First-principles data

At the r2SCAN+rVV10 with HSE06 band edges level, the Bi (0001)/matlockite-type LaOCl (001) interface shows an electron barrier of 2.09 eV.

At the r²SCAN level, Ba₂AgScO₄ [P4/mmm, No. 123] shows a rms displacement at 298 K (Ag, c) of 0.073 Å, a rms displacement at 298 K (Ag, perpendicular to c) of 0.115 Å, a rms displacement at 298 K (Ba, c) of 0.082 Å, a rms displacement at 298 K (Ba, perpendicular to c) of 0.093 Å, a rms displacement at 298 K (Sc, c) of 0.098 Å and a rms displacement at 298 K (Sc, perpendicular to c) of 0.064 Å.

At the r²SCAN level, Sr₃Cu₂RhO₉ [P3̄m1, No. 164] shows a mean electron effective mass of 0.43 electron masses.

According to r²SCAN, CsRbLiInH₆ [P3m1, No. 156] has a lowest optical phonon at the zone centre (negative if imaginary) of 44.63 cm⁻¹, a mean electronic relative permittivity of 3.290, a long-wavelength refractive index (mean over directions) of 1.814 and a birefringence (extraordinary less ordinary index) of 0.059.

At the r²SCAN level, CaIrCu [Imma] shows a magnetisation of 0.070 T and a spin polarisation at Fermi level of 13 %.

According to r2SCAN+rVV10, Ca2PbMgBr8 [P2/m] has an electron density of states mass of 2.1 m_e, an effective density of conduction states at 300 K of 7.8e+19 per cm³, a distance to the next conduction band of 0.34 eV, a hole mass of 0.88 m_e, a hole density of states mass of 1.1 m_e and an effective density of valence states at 300 K of 2.7e+19 per cm³.

At the r²SCAN level, CaAu₂P [Cm, No. 8] shows a formation energy of -0.68 eV per atom.

At the r2SCAN+rVV10 level, Ba₂Pd₄GeBi₃ [P4̄m2, No. 115] shows an interband ε2 (3 eV) of 8.2 and an interband ε2 (5 eV) of 6.9.

According to r2SCAN+rVV10, the tetragonal Bi₂O₂Se (101)/hexagonal CuScO₂ (101̄0) interface has a work of separation of 0.46 J/m², a shortest distance across of 2.24 Å and an interface dipole of -0.40 eV.

According to r2SCAN+U, CoWO₃F₂ [Cmcm, No. 63] has a sizes of spin moments (with spin-orbit coupling, Co) of 2.59 μB.

According to r²SCAN, Hf₃Zr₃ZnBi₂ [P6̄2m, No. 189] has a mean Bader basin volume (Hf) of 19.3 Å³, a mean Bader basin volume (Zr) of 18.9 Å³, a mean Bader basin volume (Zn) of 21.3 Å³ and a mean Bader basin volume (Bi) of 32.3 Å³.

At the r²SCAN level, LaZr₂Cu [P4mm, No. 99] shows a reflectance (450 nm) of 58 %, a reflectance (550 nm) of 60 %, a reflectance (633 nm) of 63 % and a reflectance (650 nm) of 63 %.

At the HSE06 level, a missing S atom (v_S) in GeSiS₃ [P2₁/c, No. 14] (site 4e at 0.51 0.74 0.8) (remark: further charges may be stable) shows a transition level above valence band (+2/0) of 1.23 eV, a transition level below conduction band (+2/0) of 1.67 eV, a transition level above valence band (0/-2) of 2.25 eV and a transition level below conduction band (0/-2) of 0.65 eV.

At the r²SCAN level, Ca₂Ni₃Au [R3̄m, No. 166] shows a lowest optical phonon at the zone centre (negative if imaginary) of 109.5 cm⁻¹.

At the r²SCAN level, YTi₂Ni₉ [P4/mmm, No. 123] shows a nearest neighbours (Ti–Ni) of 2.48 Å, a nearest neighbours (Ni–Ni) of 2.50 Å and a nearest neighbours (Y–Ni) of 2.59 Å.

At the r2SCAN with HSE06 band edges level, interstitial Cd in CdBeS2 [Pna21] shows a zero phonon line (hole capture at charge +1) of 2.48 eV, a relaxation energy (hole capture at charge +1) of 0.52 eV, a mean phonon energy (hole capture at charge +1) of 41 meV, a lower bound on the Huang Rhys factor (hole capture at charge +1) of 12.7, a classical barrier to nonradiative capture (hole capture at charge +1) of 1.84 eV and an emission peak if radiative (hole capture at charge +1) of 1.96 eV.

According to r2SCAN+rVV10, I-42d CdGeAs2(100) on I-42d CdSnP2(100), fit 3 (remark: not checked against measurements) has a valence offset (film less substrate) of 0.36 eV and a conduction offset (film less substrate) of -0.36 eV.

At the r²SCAN level, NiMnVS4 [Imma] shows a resistivity times mean free path along worst axis of 92.2 ×10⁻¹⁶ Ω m² and a spin polarisation of current of 84 %.

According to r2SCAN + spin-orbit coupling, Sr2MnMoN4 [Pmmn] has a magnetic anisotropy constant of 0.16 MJ/m³ and a magnetic anisotropy energy of 0.13 meV per magnetic atom.

According to r2SCAN+D3(BJ)-ATM, Zr₃TiO₈ [P4̄3m, No. 215] has a lowest optical phonon at the zone centre (negative if imaginary) of 144.0 cm⁻¹, a mean electronic relative permittivity of 5.325, a long-wavelength refractive index (mean over directions) of 2.308 and a birefringence (extraordinary less ordinary index) of 0.000.

At the r2SCAN+rVV10 level, amorphous silicon calcium oxynitride (Si₀.₇₅Ca₀.₂₅O₁.₀₂₆N₀.₄₈₃) (remark: a learned potential made the glass) shows a density of 2.752 g/cm³, a Young's modulus of 99.376 GPa, a mean coordination of the cations of 4.492, a mean bond length of 1.933 Å and a formation energy of -2.428 eV/atom.

At the r²SCAN level, the Pm₂Zr₂O₇(110) surface [Ama2, No. 40] shows a surface energy of 0.87 J/m².

According to r2SCAN+rVV10 with HSE06 band edges, a Ga-on-Se antisite (Ga_Se) in chalcopyrite AgGaSe₂ [I4̄2d, No. 122] (remark: further charges may be stable) has a zero phonon line (hole capture at charge 0) of 0.75 eV, a relaxation energy (hole capture at charge 0) of 0.21 eV, a mean phonon energy (hole capture at charge 0) of 17 meV, a lower bound on the Huang Rhys factor (hole capture at charge 0) of 12.6, a classical barrier to nonradiative capture (hole capture at charge 0) of 0.35 eV and an emission peak if radiative (hole capture at charge 0) of 0.54 eV.

At the r²SCAN level, FeCo4Ga [C2/m] shows a states at the Fermi level of 0.68 per eV per atom.

At the r2SCAN+rVV10 level, RbVN₂ [Pbca, No. 61] shows an elongation of the equilibrium shape of 1, a flatness of the equilibrium shape of 1.03, a share of the equilibrium shape on its main form of face of 37 %, a mean surface energy of the equilibrium shape of 1.46 J/m², a formation energy of a 5 nm particle of -0.792 eV per atom and a sphericity of the equilibrium shape of 0.93.

At the r2SCAN+U level, NiPd₃O₆ [Pbam, No. 55] shows a shear modulus of 69 GPa and a Young's modulus of 185 GPa.

According to r2SCAN+U and HSE06, SrFeRuO₆ [P312, No. 149] has an electronic permittivity of 6.57, an ionic permittivity of 11.7, a refractive index of 2.56, a birefringence of 0.976, a reflectance below the gap of 0.192 and an electronic polarisability of 18.3 Å³ per formula unit.

According to r2SCAN+U, α-FeSO₄ [Cmcm, No. 63] has a net magnetic moment of 0.00 μB per atom.

At the r²SCAN level, NpAl4 [Imma] shows a density of 6.03 g/cm³. When NpAl4 (Imma) is measured, the density is 6.037 g/cm³ (X-ray density).

According to PBEsol, RbKAuAs [Ama2] (at 6 GPa) has a lowest optical phonon at the zone centre (negative if imaginary) of 51.28 cm⁻¹.

At the r²SCAN level, K₄BiIn₃O₈ [R3̄m, No. 166] shows an energy above hull of 48 meV/atom, a cohesive energy of 3.91 eV/atom, a density of 5.71 g/cm³ and a formation energy with spin-orbit coupling of -1.657 eV/atom.

At the HSE06 level, a Hf-on-Sr antisite (Hf_Sr) in alpha-NaFeO2-type SrHfN₂ (remark: further charges may be stable) shows a transition level above valence band (+2/+1) of 1.19 eV, a transition level below conduction band (+2/+1) of 0.00 eV, a transition level above valence band (+1/0) of 1.19 eV and a transition level below conduction band (+1/0) of 0.00 eV.